formula	symmetry	functional	unit-cell volume (8 atoms) [Å³]	volume per atom [Å³]
Hf2N4TiZr	Pmm2	MACE-MPA-0 (machine-learned potential)	91.09	11.39